Calculated properties

cubic Ga4 Nb1 Zr1 (F4̄3m) by r2SCAN -> unit cell volume 387.9 Å³, number of formula units Z 4
tetragonal Ga3 Rh2 Ru1 (P4/mmm) by r2SCAN -> unit cell volume (Z = 1) 80.91 Å³
orthorhombic B2 Ca2 Rh5 (Pbam) by PBE -> unit cell volume 284.4 Å³, number of formula units Z 2, volume per atom 15.80 Å³
orthorhombic Cl1 H1 Li2 O1 (Pnma) by PBEsol -> unit-cell volume 289.4 Å³, number of formula units Z 4
tetragonal B1 S1 W4 (I4̄m2) by PET-MAD-S 1.6 (machine-learned potential) -> conventional cell volume (12 atoms) 169.8 Å³
monoclinic Al1 Ga1 In4 P6 (Cm) by PET-MAD-S 1.6 (machine-learned potential) -> conventional cell volume (24 atoms) 571.7 Å³
rhombohedral Ni1 Sc2 Zn3 (R3̄m) by r2SCAN -> volume of the unit cell (hexagonal axes, Z = 3) 281.8 Å³
cubic calcium (Ca) (Im3̄m) by SevenNet-0 (machine-learned potential) -> volume of the unit cell 83.12 Å³, number of atoms in the cell 2, volume per atom 41.56 Å³
orthorhombic ordered Si₀.₅Ge₀.₅ (Pmma) by r2SCAN -> volume of the unit cell 85.33 Å³, number of atoms in the cell 4
rhombohedral niobium (Nb) (R3̄m) by r²SCAN-L -> cell volume (hexagonal axes) 167.9 Å³, number of atoms in the cell 9, volume per atom 18.66 Å³
Fe4BeP (P-3m1) by r2SCAN -> unit cell volume (6 atoms) 65.34 Å³, volume per atom 10.89 Å³
cubic Nb1 Se4 Tl3 (I4̄3m) by PBE -> volume of the unit cell (16 atoms) 516.8 Å³
tetragonal Ce1 P2 Ru2 (I4/mmm) by LDA -> cell volume (Z = 2) 154.4 Å³
rhombohedral As1 Ga3 N4 (R3m) by LDA -> conventional cell volume (hexagonal axes) 292.5 Å³, number of formula units Z 3, volume per atom 12.19 Å³
CsTlSe (P63mc) by PBE -> volume of the conventional unit cell (6 atoms) 256.3 Å³
trigonal rubidium lithium molybdate (RbLiMoO₄) (P31c) by MACE-MPA-0+D3(BJ) (machine-learned potential) -> unit cell volume 256.7 Å³, number of atoms in the cell 14